Simulation summary

According to r2SCAN, LaPt₂Zn₅ (space group Immm) has an E_hull of 62 meV per atom, a cohesive energy of the solid of 3.43 eV per atom, a DOS at the Fermi level of 0.41 per eV per atom, a bare linear specific-heat coefficient γb of 7.76 mJ/(mol K²), a ρ of 9.86 g/cc and an E_form (SOC) of -0.590 eV per atom. At the r2SCAN+rVV10 level, AuSbTe (space group C2/c) shows a S_vib(50 K) of 26.4 J/(mol K), a S_vib(100 K) of 61.8 J/(mol K), a S_vib(200 K) of 108.0 J/(mol K), a S_vib(298 K) of 136.8 J/(mol K), a S_vib(600 K) of 188.7 J/(mol K) and a S_vib(1000 K) of 226.5 J/(mol K).